DFT results

crystal, space group, case, lab value, theory, remark, result
Sr2CoO2I2, No. 139, -, -, r²SCAN+U+rVV10, -, mass density 5.34 g/cm³; energy above the convex hull of competing phases -15 meV per atom
Zn16H, No. 156, ISPIN = 1, -, r2SCAN meta-GGA, -, mass density 7.24 g/cm³; cohesive energy (E_coh) 1.45 eV per atom; DOS at the Fermi level 0.147 per eV per atom
glassy Ta2O5-Al2O3-HfO2-SiO2 (molar ratio 36.7:30:21.7:11.7), -, -, -, r²SCAN+rVV10, a learned potential made the glass, ρ 6.11 g/cm³
Ba2Nb2O7, No. 12, at 8 GPa, -, r2SCAN meta-GGA, -, mass density 5.713 g/cm³; average distance from each atom to its closest neighbor 1.965 Å; d_min(O–first shell) 1.819 Å; first-shell O bond distance (max.) 1.993 Å; volume strain εV -25.91 %
Lu7Zr8N16, R-3m, -, -, r2SCAN meta-GGA, -, mass density 9.18 g/cm³; energy above the convex hull of competing phases 46 meV per atom; cohesive energy (E_coh) 6.84 eV per atom; DOS at the Fermi level 0.18 per eV per atom
Ba2CoTeO6, No. 12, -, -, HSE06 hybrid DFT, -, mass density 6.65 g/cm³; energy above the convex hull of competing phases -41 meV per atom
YHSe, No. 187, -, -, r²SCAN+rVV10, -, mass density 5.67 g/cm³; energy above the convex hull of competing phases -109 meV per atom; cohesive energy (E_coh) 4.82 eV per atom
melt-quenched amorphous Fe66B22Co7Zr5, -, -, -, r2SCAN meta-GGA, a learned potential made the glass, ρ 7.330 g/cm³; E_form -0.028 eV per atom
Sc2Ti6WN9, No. 160, -, -, r2SCAN meta-GGA, -, mass density 6.40 g/cm³; cohesive energy (E_coh) 6.64 eV per atom; DOS at the Fermi level 0.30 per eV per atom
SrBiGaTiO6, R3, -, -, r²SCAN+U, -, mass density 6.96 g/cm³; energy above the convex hull of competing phases 32 meV per atom
Au2P2SeS3, No. 1, -, -, r²SCAN+D3(BJ), -, mass density 5.923 g/cm³; average distance from each atom to its closest neighbor 2.130 Å; unit-cell parameter a 5.610 Å; lattice parameter b 5.611 Å; c 6.131 Å; mean shortest distance from S to any other atom 2.057 Å
Ba2AgIn3Ge4, No. 115, -, -, r2SCAN meta-GGA, -, mass density 6.52 g/cm³
PbAl2S4, No. 97, -, PbAl2S4 (tetragonal): density 4.05 g/cm³ (X-ray density), r2SCAN meta-GGA, -, mass density 3.96 g/cm³; energy above the convex hull of competing phases 31 meV per atom; cohesive energy (E_coh) 4.22 eV per atom
Ca4Al3GaAs4O4, No. 1, -, -, r2SCAN meta-GGA, -, mass density 3.618 g/cm³; average distance from each atom to its closest neighbor 2.084 Å; unit-cell parameter a 6.554 Å; lattice parameter b 6.801 Å; c 6.948 Å; average Ca-site bond length (3 nearest neighbors) 2.315 Å
TiMo2C2, Cmcm, -, -, r2SCAN meta-GGA, -, mass density 7.80 g/cm³; energy above the convex hull of competing phases 177 meV per atom; cohesive energy (E_coh) 6.57 eV per atom; DOS at the Fermi level 0.43 per eV per atom
glassy Te55Se40Ge5, -, -, -, r²SCAN+rVV10, a learned potential made the glass, ρ 5.21 g/cm³
ilmenite-type TiSnO3, -, -, -, r²SCAN+rVV10, -, mass density 4.69 g/cm³; cohesive energy (E_coh) 5.97 eV per atom
V2MoO4, No. 9, -, -, r²SCAN+U, -, mass density 5.77 g/cm³; energy above the convex hull of competing phases 136 meV per atom
Na2PdAu3, R-3m, -, -, r2SCAN meta-GGA, -, mass density 10.51 g/cm³; energy above the convex hull of competing phases -21 meV per atom; cohesive energy (E_coh) 3.14 eV per atom; DOS at the Fermi level 0.24 per eV per atom
amorphous Ni59Ti25Nb9Zr7, -, -, -, r2SCAN meta-GGA, a learned potential made the glass, ρ 7.57 g/cm³
AgHgPO4, No. 43, -, -, r2SCAN meta-GGA, -, mass density 6.99 g/cm³
glassy In2O3/Ga2O3-doped ZnO (12 mol% In2O3 and 7.8 mol% Ga2O3), -, -, -, r²SCAN+rVV10, a learned potential made the glass, ρ 5.79 g/cm³
Re2SSeTe2, R3m, -, -, rVV10, -, mass density 8.874 g/cm³; average distance from each atom to its closest neighbor 2.579 Å; unit-cell parameter a 3.520 Å; c 38.64 Å; average Re-site bond length (6 nearest neighbors) 2.622 Å
Y2BiNiO6, No. 1, -, -, r²SCAN+U+rVV10, -, mass density 6.60 g/cm³; energy above the convex hull of competing phases 65 meV per atom